Calculated properties

trigonal SrMg2H6 [No. 162] | PBEsol | static dielectric constant 21.9
tetragonal Ca4AgO5 [No. 87] | MACE-MPA-0 (machine-learned potential) (remark: without LO-TO splitting) | highest zone-center phonon 371 cm⁻¹
MgZnS2 [Pmc21] | r2SCAN | rms displacement along one axis at 298 K (Mg) 0.109 Å | rms displacement along one axis at 298 K (Zn) 0.108 Å | rms displacement along one axis at 298 K (S) 0.098 Å
trigonal Mg2STe [No. 156] | PBEsol on HSE06 bands + SOC | electron mobility at 300 K (mean over directions) 211.7 cm²/(V s) | electron mobility at 300 K (in the basal plane) 207.3 cm²/(V s) | electron mobility at 300 K (along c) 220.3 cm²/(V s) | hole mobility at 300 K (mean over directions) 34.21 cm²/(V s) | hole mobility at 300 K (in the basal plane) 50.65 cm²/(V s)
monoclinic CCl3F3Ge [No. 12], +3% uniaxial deformation along [100] | G0W0+BSE | binding energy of the lowest direct exciton 2.936 eV | energy of the lowest bright exciton 6.222 eV | refractive index at 589 nm with excitons 1.529
trigonal CsTlNpBr6 [No. 163] | r2SCAN+U | mean Bader charge (Cs) 0.88 e | mean Bader charge (Tl) 0.76 e | mean Bader charge (Np) 2.18 e | mean Bader charge (Br) -0.64 e
monoclinic Li2Ba2CeS5 [No. 12] | r2SCAN | energy above hull 0.0 meV/atom | cohesive energy 4.69 eV/atom | density 3.96 g/cm³
rhombohedral CoBO3 [No. 167], interstitial hydrogen atom (H_i), assuming phase equilibrium with the bulk decomposition products | r2SCAN with HSE06 band edges | formation energy with Fermi level in mid gap 1.47 eV